Computed values

Q: What does PBEsol give for Nb2GaAl3 (space group R-3m, no. 166)?
A: The unit-cell volume (hexagonal axes, 18 atoms) is 277.6 Å³.

Task: estimate the EAM (force field) result for TiCo3Ni5 (space group Imm2, no. 44).
Answer: unit cell volume (Z = 2) 208.4 Å³

Task: estimate the PBEsol result for TaPb2CGe2 (space group I-4m2, no. 119).
Answer: unit cell volume (Z = 2) 266.8 Å³

Task: estimate the PBEsol result for TlSbGe2N4 (space group I-4, no. 82).
Answer: cell volume (16 atoms) 234.0 Å³ and volume per atom 14.62 Å³

Task: estimate the r2SCAN result for YNb2Pd9 (space group P4/mmm).
Answer: volume of the unit cell (Z = 1) 190.9 Å³ and volume per atom 15.91 Å³

Task: estimate the PBEsol+D3(BJ) result for NaClF (space group I4/mmm).
Answer: unit cell volume 195.6 Å³, number of formula units Z 4 and volume per atom 16.30 Å³

Task: estimate the r2SCAN result for Y2Ag5Zn5 (space group Pmmm).
Answer: cell volume V 219.4 Å³ and number of atoms in the cell 12

Task: estimate the PBEsol result for ZnSe (space group Pmmn, no. 59).
Answer: cell volume (12 atoms) 293.2 Å³

Task: estimate the r2SCAN result for ZrCo3Ga2 (space group P-3m1, no. 164).
Answer: volume of the unit cell 158.8 Å³ and number of formula units Z 2

Q: What does r2SCAN+U give for La2CuO4 (space group Cmce)?
A: The unit-cell volume is 383.3 Å³ and the number of formula units Z is 4.

Q: What does r2SCAN+rVV10 give for Ho3Rh2Ge3 (space group Cmcm, no. 63)?
A: The unit cell volume is 620.2 Å³ and the number of formula units Z is 4.

Task: estimate the PBEsol result for ZrSc2RhCu2Al3 (space group Amm2, no. 38).
Answer: volume of the unit cell (Z = 2) 297.4 Å³

Q: What does PET-MAD-S 1.6 (machine-learned potential) give for In5S7 (space group C2/m, no. 12)?
A: The volume of the conventional unit cell (24 atoms) is 553.3 Å³.

Task: estimate the B1WC result for Na3HF2 (space group P-3m1, no. 164).
Answer: conventional cell volume (6 atoms) 76.31 Å³

Q: What does vdW-DF-C09 give for Ca4PtAu (space group P4/mmm, no. 123)?
A: The cell volume (Z = 1) is 172.1 Å³ and the volume per atom is 28.69 Å³.

Task: estimate the r2SCAN result for LaRuGeSi2 (space group Fmm2, no. 42).
Answer: unit-cell volume (20 atoms) 374.3 Å³ and volume per atom 18.71 Å³